Bi1 Pd2 Zr2 [P4/mbm]
functional: r2SCAN meta-GGA
magnitude of the Pd quadrupole coupling constant: 81.7 MHz
highest ν_NQR(Pd): 23.0 MHz
electric field gradient Vzz at Bi: -18.9 ×10²¹ V/m²
EFG asymmetry (Bi): 0.00
magnitude of the Bi quadrupole coupling constant: 193 MHz
highest ν_NQR(Bi): 32.2 MHz

Cs1 I3 Na1 Rb1 [P2_1/m]
functional: r2SCAN+rVV10
magnitude of the Rb quadrupole coupling constant: 4.50 MHz
highest ν_NQR(Rb): 2.25 MHz
electric field gradient Vzz at Na: -0.24 ×10²¹ V/m²
EFG asymmetry (Na): 0.87
magnitude of the Na quadrupole coupling constant: 0.594 MHz
highest ν_NQR(Na): 0.332 MHz

Ca2 Ge1 Te3 [Immm]
functional: r2SCAN+rVV10
magnitude of the Ge quadrupole coupling constant: 2.39 MHz
highest ν_NQR(Ge): 0.370 MHz

Cl1 Hg1 In1 [I4/mmm]
functional: r2SCAN+rVV10
magnitude of the Cl quadrupole coupling constant: 0.473 MHz
highest ν_NQR(Cl): 0.236 MHz

Br6 Cs1 In1 Sn1 [P312]
functional: r2SCAN+rVV10
magnitude of the Br quadrupole coupling constant: 156 MHz
highest ν_NQR(Br): 87.9 MHz

Ag2 F6 Mg1 Pb1 [P2_1/c]
functional: r2SCAN meta-GGA
magnitude of the Mg quadrupole coupling constant: 1.66 MHz
highest ν_NQR(Mg): 0.452 MHz

As1 Pt1 S1 [Pca2_1]
functional: r2SCAN meta-GGA
magnitude of the S quadrupole coupling constant: 10.3 MHz
highest ν_NQR(S): 5.70 MHz

Nb2PdTe6 [C2/m]
functional: r2SCAN+rVV10
magnitude of the Nb quadrupole coupling constant: 28.9 MHz
highest ν_NQR(Nb): 4.79 MHz

Ca1 Ge1 In1 Pt2 [P4/nmm]
functional: r2SCAN meta-GGA
magnitude of the In quadrupole coupling constant: 109 MHz
highest ν_NQR(In): 18.1 MHz
electric field gradient Vzz at Ge: -4.65 ×10²¹ V/m²
EFG asymmetry (Ge): 0.00
magnitude of the Ge quadrupole coupling constant: 22.0 MHz
highest ν_NQR(Ge): 3.67 MHz

Au6 Ga1 Sn1 Sr2 [Pmmn]
functional: r2SCAN meta-GGA
magnitude of the Ga quadrupole coupling constant: 12.8 MHz
highest ν_NQR(Ga): 7.26 MHz
electric field gradient Vzz at Sn: 8.44 ×10²¹ V/m²
EFG asymmetry (Sn): 0.95

K2 Ni1 Sb2 [Cmcm]
functional: r2SCAN+rVV10
magnitude of the Sb quadrupole coupling constant: 373 MHz
highest ν_NQR(Sb): 112 MHz

Co1 Fe1 P2 Y1 [I-4m2]
functional: r2SCAN meta-GGA
magnitude of the Co quadrupole coupling constant: 15.7 MHz
highest ν_NQR(Co): 3.36 MHz
electric field gradient Vzz at P: 5.75 ×10²¹ V/m²
EFG asymmetry (P): 0.05

Al4 Ba1 Ca1 [P-3m1]
functional: r2SCAN meta-GGA
magnitude of the Ca quadrupole coupling constant: 0.431 MHz
highest ν_NQR(Ca): 0.092 MHz

MgPd5Ga2 [I4/mmm]
functional: r2SCAN meta-GGA
magnitude of the Ga quadrupole coupling constant: 0.583 MHz
highest ν_NQR(Ga): 0.295 MHz

As4 Hf1 Ni2 Pd2 Ti1 Zr1 [Pm]
functional: r2SCAN meta-GGA
magnitude of the Zr quadrupole coupling constant: 21.1 MHz
highest ν_NQR(Zr): 5.86 MHz
electric field gradient Vzz at Ti: -1.50 ×10²¹ V/m²
EFG asymmetry (Ti): 0.11
magnitude of the Ti quadrupole coupling constant: 8.96 MHz
highest ν_NQR(Ti): 1.92 MHz

Cs2LiRhI6 [P-3m1]
functional: r2SCAN+rVV10
magnitude of the Li quadrupole coupling constant: 0.017 MHz
highest ν_NQR(Li): 0.009 MHz
electric field gradient Vzz at Rh: 0.27 ×10²¹ V/m²
EFG asymmetry (Rh): 0.00
electric field gradient Vzz at I: 56.1 ×10²¹ V/m²
EFG asymmetry (I): 0.11

LiCaGaF6 [P-31c]
functional: r2SCAN meta-GGA
magnitude of the Ca quadrupole coupling constant: 1.01 MHz
highest ν_NQR(Ca): 0.216 MHz
electric field gradient Vzz at Ga: 0.57 ×10²¹ V/m²
EFG asymmetry (Ga): 0.00
magnitude of the Ga quadrupole coupling constant: 2.36 MHz
highest ν_NQR(Ga): 1.18 MHz

Pd1 Sb1 Sr2 [P2_1/m]
functional: r2SCAN+rVV10
magnitude of the Sb quadrupole coupling constant: 97.2 MHz
highest ν_NQR(Sb): 29.1 MHz

Bi2 Ga1 Sr1 [P4/nmm]
functional: r2SCAN+rVV10
magnitude of the Ga quadrupole coupling constant: 12.8 MHz
highest ν_NQR(Ga): 6.41 MHz

C2 Ta1 Ti1 [P4/mmm]
functional: r2SCAN meta-GGA
magnitude of the Ta quadrupole coupling constant: 249 MHz
highest ν_NQR(Ta): 53.4 MHz